Calculations on Mg5In2 (Ibam) with r²SCAN yield a cell volume (Z = 4) of 640.1 Å³ and a volume per atom of 22.86 Å³.
With GGA-PBEsol, we obtain for Nb2Sn (P63/mmc) a volume of the unit cell (Z = 2) of 111.7 Å³ and a volume per atom of 18.61 Å³.
With GGA-PBEsol, we obtain for Fe2Al3 (I4/mmm) a unit-cell volume of 120.9 Å³ and a number of formula units Z of 2.
With r2SCAN+D3(BJ), we obtain for In3Ga5Se5S3 (P3m1) a cell volume of 402.1 Å³ and a number of formula units Z of 1.
Calculations on C10H10Cl2N2S2Zn (C2/c) with r2SCAN+rVV10 yield a cell volume (108 atoms) of 1300 Å³ and a volume per atom of 12.04 Å³.
With r²SCAN, we obtain for BaPd2Ga3 (P6/mmm) a volume of the unit cell of 118.9 Å³ and a number of formula units Z of 1.
With GGA-PBE, we obtain for orthorhombic BaI2 (Pnma) a unit cell volume of 531.8 Å³ and a number of atoms in the cell of 12.
Calculations on Mg4SnGeO8 (F-43m) with GGA-PBEsol yield a unit cell volume of 599.7 Å³ and a number of formula units Z of 4.
Calculations on L12 Al3Y with HSE12 yield a unit cell volume of 76.16 Å³ and a number of formula units Z of 1.
With HSE, we obtain for Li2UO4 (I4/mmm) a cell volume of 192.5 Å³ and a number of formula units Z of 2.
With MACE-MPA-0 (machine-learned potential), we obtain for Pt2ZnCoO4 (P2/m) a unit-cell volume of 89.66 Å³, a number of formula units Z of 1 and a volume per atom of 11.21 Å³.
With r²SCAN, we obtain for TlBa2PaO6 (R-3) a cell volume (hexagonal axes, 30 atoms) of 499.5 Å³ and a volume per atom of 16.65 Å³.
Calculations on wurtzite InAs (P63mc) with GFN1-xTB (tight binding) yield a volume of the conventional unit cell (4 atoms) of 112.4 Å³.
Calculations on Rb2V4O9 (P42/m) with PBE+U yield a cell volume V (Z = 2) of 509.7 Å³.
With GGA-PBEsol, we obtain for Ge3P4 (Fd-3m) a volume of the conventional unit cell (56 atoms) of 1068 Å³.
With r²SCAN, we obtain for Pd4Cu5 (Immm) a conventional cell volume of 235.8 Å³ and a number of formula units Z of 2.